Simulation summary

Ba2Ca2Sn2AsP3 (Cm) | DFT-PBEsol | cell volume V 558.2 Å³ | number of formula units Z 2
Ba₇HgAl₁₆O₃₂ (P1, No. 1) | r2SCAN0 | unit-cell volume 815.4 Å³ | number of atoms in the cell 56 | volume per atom 14.56 Å³
SnPtTe₄ (C2/m, No. 12) | rev-vdW-DF2 | volume of the conventional unit cell (Z = 2) 346.5 Å³
Ca₂Pd₃ (P4/mbm, No. 127) | MACE-MPA-0 (machine-learned potential) | unit cell volume (10 atoms) 214.4 Å³